Calculated properties

Calculations on GeSiO4 (Cmmm) with PBEsol yield a cell volume (12 atoms) of 103.5 Å³.
With PBE, we obtain for La3MnI3 (P21/m, #11) a unit cell volume (Z = 2) of 516.7 Å³ and a volume per atom of 36.91 Å³.
Calculations on CaPbO3 (Pnma) with r2SCAN yield a unit cell volume (Z = 4) of 273.6 Å³ and a volume per atom of 13.68 Å³.
Calculations on TiSiC2 (P63mc, #186) with PBEsol yield a volume of the unit cell (Z = 2) of 92.35 Å³.